First-principles data

DFT (PBEsol) gives AlGaPdNi in F$\bar{4}$3m a near-Fermi-level density of states (DOS, window half-width ≈ 0.2 eV) of 0.378 states/eV per atom, a mean Fermi speed of 8.351 10⁵ m/s, an isotropic shear modulus μ (Hill approximation) of 41.85 GPa, a Hill Young's modulus E$_{H}$ of 116.1 GPa, an elastic constant C$_{11}$ of 190.5 GPa and an elastic constant C$_{12}$ of 161.5 GPa.
SCAN+rVV10 predicts that MgRaSbH in P3m1 (at the lattice parameters of RaMgAsH) has a m$_{e}$* of 0.31 m0.
Stillinger-Weber (force field) predicts that ordered Zn$_{0.75}$Cd$_{0.25}$S$_{0.25}$Se$_{0.25}$Te$_{0.5}$ in Cm has an isotropic shear modulus μ (Hill approximation) of 29.76 GPa, a Hill Young's modulus E$_{H}$ of 78.03 GPa, a highest phonon frequency at q = 0 for the cell used in the calculation of 410.6 cm⁻¹, a ΔE$_{mix}$ vs. I$\bar{4}$2m Cd$_{4}$SSeTe$_{2}$ and I$\bar{4}$2m Zn$_{4}$SSeTe$_{2}$ of 7.503 meV/atom, a polycrystalline Poisson's ratio ν (Hill average) of 0.311 and a polycrystalline longitudinal elastic wave velocity v$_{l}$ of 4.492 km/s.
an optimally tuned hybrid with spin-orbit coupling predicts that Al$_{4}$SrO$_{7}$ in C2/c has a computed E$_{gap}$ of 7.50 eV. In experiments on Al4SrO7 (C2/c), the optical gap is 5.11 eV (powder, doped with 15% Dy3+, combustion synthesis, UV absorption).
r2SCAN+rVV10 gives CsBeCl3 in C2/m (at 300 K) a median mean free path of heat-carrying phonons of 11 nm, a κ-weighted median phonon speed of 1.5 km/s and a κ-weighted median phonon relaxation time of 6.9 ps.
DFT (r2SCAN) gives YMgPd4Zn2 in R-3m a zz component of the Y electric-field-gradient tensor in its principal axis system of -4.11 ×10²¹ V/m², an EFG asymmetry (Y) of 0.00, a zz component of the Mg electric-field-gradient tensor in its principal axis system of -0.67 ×10²¹ V/m², an EFG asymmetry (Mg) of 0.00, an absolute value of the nuclear quadrupole coupling constant of magnesium of 3.22 MHz and a highest pure quadrupole resonance frequency of magnesium of 0.965 MHz.
DFT (r2SCAN) gives Ti$_{3}$Bi$_{3}$LaO$_{12}$ in Pc a C11 of 132 GPa, a C12 of 67.7 GPa, a C13 of 54.1 GPa, a C22 of 213 GPa, a C23 of 25.7 GPa and a C33 of 188 GPa.
DFT (r2SCAN) gives ScPO$_{4}$ in P6$_{3}$mc an energy above the hull (EAH) of 153 meV/atom, a cohesive energy per atom of 6.14 eV per atom and a calculated density of 1.79 g/cc. In the lab, ScPO4 (tetragonal, I41/amd) shows a density of 3.7 g/cm³.